## orthorhombic ordered BaIn0.75Ga0.25 (space group Pmm2)
r²SCAN results
unit cell volume: 320.4 Å³
number of atoms in the cell: 8

## orthorhombic Cd3MgSe3Te (space group Amm2)
r²SCAN-L results
unit cell volume: 478.5 Å³
number of atoms in the cell: 16
volume per atom: 29.90 Å³

## HCoSe2 (space group Cmcm)
r²SCAN results
unit cell volume (16 atoms): 262.8 Å³

## hexagonal Ni6WTa (space group P-6m2)
r²SCAN results
unit cell volume (Z = 1): 94.55 Å³

## monoclinic Ni2PtGeSi2 (space group Pm)
PET-OMat-S (machine-learned potential) results
unit cell volume (Z = 2): 159.6 Å³

## monoclinic AgCsTeS3 (space group P2_1/c)
r²SCAN+rVV10 results
unit cell volume (Z = 4): 695.8 Å³

## orthorhombic ordered CsI0.8Br0.2 (space group Amm2)
r²SCAN+rVV10 results
unit cell volume (20 atoms): 932.4 Å³

## cubic Si7C (space group P-43m)
GGA-PBEsol results
unit cell volume: 137.3 Å³
number of formula units Z: 1
volume per atom: 17.16 Å³